DFT results

Lu3InC (space group Pm-3m) was studied in DFT (LDA), where its volume of the unit cell (5 atoms) equals 101.2 Å³. rhombohedral Y₆TeO₁₂ (space group R3̄) was studied in DFT-r2SCAN, where its volume of the unit cell (hexagonal axes) equals 774.1 Å³ and its number of formula units Z equals 3. Within DFT-PBEsol, tetragonal PtSi (space group I4/mcm) is found to have a volume of the unit cell of 311.5 Å³ and a number of atoms in the cell of 16. Within PBE+D3(BJ), monoclinic Bi₂Sb₂S₃Te₃ (space group Cm) is found to have a volume of the unit cell of 565.5 Å³ and a number of formula units Z of 2. Within DFT-r2SCAN, trigonal HfTiInN (space group P3̄m1) is found to have a volume of the unit cell of 124.7 Å³ and a number of formula units Z of 2. rhombohedral Mg₂HgZn₂Se₅ (space group R3m) was studied in DFT-r2SCAN, where its volume of the unit cell (hexagonal axes) equals 762.1 Å³, its number of formula units Z equals 3 and its volume per atom equals 25.40 Å³. Within DFT-r2SCAN, orthorhombic MgCo₆Ge₆ (space group Immm) is found to have a volume of the unit cell (26 atoms) of 332.5 Å³. Within DFT-HSE06, cubic CoAsTe (space group P2₁3) is found to have a volume of the unit cell (Z = 4) of 212.2 Å³ and a volume per atom of 17.68 Å³.